At the r²SCAN with HSE06 band edges level, Cl<sub>O</sub> in aragonite CaCO<sub>3</sub> (Pnma, no. 62) (Wyckoff position 4c at (0.1, 0.25, 0.58), growth conditions giving the defect its lowest formation energy) shows a formation energy E<sub>f</sub> of the defect with charge +1 for a Fermi level at the top of the valence band of -0.14 eV, a formation energy E<sub>f</sub> of the defect with charge 0 for a Fermi level at the top of the valence band of 3.42 eV and a formation energy E<sub>f</sub> of the defect with charge -1 for a Fermi level at the top of the valence band of 6.45 eV.

According to r²SCAN+rVV10 with HSE06 band edges, H<sub>i</sub> in CuYBaTe<sub>2</sub>Se (Cmcm, no. 63) (at the chemical potential limit most favorable to the defect) has a formation energy E<sub>f</sub> of the defect with charge +1 for a Fermi level at the top of the valence band of 1.32 eV, a formation energy E<sub>f</sub> of the defect with charge 0 for a Fermi level at the top of the valence band of 1.92 eV and a formation energy E<sub>f</sub> of the defect with charge -1 for a Fermi level at the top of the valence band of 2.75 eV.